DFT-r2SCAN predicts that MoZnInF$_{6}$ (space group P312) has a net magnetic moment of 3.00 μB per formula unit.

r²SCAN+rVV10 predicts that TlPrTe2 (space group R-3m) (remark: 4f moments left out) has a net magnetic moment of 0.00 μB per formula unit.

DFT-PBEsol gives Fe$_{3}$PtPd$_{4}$ (space group P4/mmm) (remark: another spin order may be lower) a net magnetic moment of 10.82 μB per formula unit.

DFT-r2SCAN gives RbBaCoH6 (space group F-43m) a net magnetic moment of 0.00 μB per formula unit.

r²SCAN+rVV10 gives TlYTeSe (space group P6$_{3}$mc) a net magnetic moment of 0.00 μB per formula unit.

DFT-r2SCAN predicts that Ba7Ir2O12(O2) (space group C2) has a net magnetic moment of 0.00 μB per formula unit.

vdW-DF gives ScNb$_{4}$Fe$_{5}$ (space group P4/mmm) (remark: another spin order may be lower) a net magnetic moment of 3.03 μB per formula unit.

DFT-r2SCAN predicts that BaHfN$_{2}$ (space group Pna2$_{1}$) has a net magnetic moment of 0.00 μB per formula unit.

DFT-r2SCAN gives TiNbRu$_{2}$ (space group P4/mmm) a net magnetic moment of 0.00 μB per formula unit.

DFT-r2SCAN gives P$_{4}$Se$_{3}$ (space group R3m) a net magnetic moment of 0.00 μB per formula unit.

DFT (LDA) gives Fe$_{2}$Ni$_{9}$As (space group P4/mmm) (remark: another spin order may be lower) a net magnetic moment of 9.99 μB per formula unit.

r²SCAN+U gives orthorhombic NdCrO$_{3}$ (remark: 4f moments left out) a net magnetic moment of 0.00 μB per formula unit.

DFT-r2SCAN predicts that Ti$_{2}$NbCdC$_{2}$ (space group P6$_{3}$/mmc) has a net magnetic moment of 0.00 μB per formula unit.

r²SCAN+rVV10 gives YNi$_{5}$ (space group P6/mmm) a net magnetic moment of 1.88 μB per formula unit.

PBE0 gives KNbB$_{2}$O$_{6}$ (space group Pmn2$_{1}$) a net magnetic moment of 0.00 μB per formula unit.

r²SCAN+rVV10 gives KBaBiSnTe$_{5}$ (space group Cmc2$_{1}$) a net magnetic moment of 0.00 μB per formula unit.